Calculated properties

RbMnZrF7 [Cmcm, no. 63] / r2SCAN+U / site-averaged Mn spin moment (incl. induced contributions) 5 μB
Ba2LaIrO6 [P4_2/m, no. 84] / r²SCAN / site-averaged Ir spin moment (incl. induced contributions) 2 μB
BaLaMnNbO6 [P1, no. 1] / r2SCAN+U / site-averaged Mn spin moment (incl. induced contributions) 5 μB
Ba2SrSbO6 [Fm-3m, no. 225] / r²SCAN / site-averaged O spin moment (incl. induced contributions) 0.17 μB
BaCoNiP2 [I-4m2] / r²SCAN / site-averaged Co spin moment (incl. induced contributions) 1.72 μB
ScMgHfFe [P4mm] / r²SCAN / site-averaged Fe spin moment (incl. induced contributions) 0.96 μB
BaIrO4 [P-1, no. 2] / r²SCAN / site-averaged Ir spin moment (incl. induced contributions) 1 μB
CaFeCoAs2 [I-4m2, no. 119] / r²SCAN / site-averaged Fe spin moment (incl. induced contributions) 2.47 μB / site-averaged Co spin moment (incl. induced contributions) 1.42 μB